DFT results

Task: estimate the HSE06 result for SrThV2O8 (space group P21/c) (temperature: 300).
Answer: 4ph share of the total scattering rate of heat-carrying phonons at 300 K (HSE06 phonon BTE) 4.0 % and phonon mean free path at 50% cumulative lattice thermal conductivity at 300 K (BTE, HSE06) 26.7 nm

Q: What does HSE06 give for mobile electrons in PrRbS₂ (space group R3̄m, No. 166)?
A: The largest ratio of power factor to scattering time at 300 K is 12 ×10¹⁰ W/(m K² s), the largest ratio of power factor to scattering time at 600 K is 32 ×10¹⁰ W/(m K² s) and the largest ratio of power factor to scattering time at 900 K is 58 ×10¹⁰ W/(m K² s).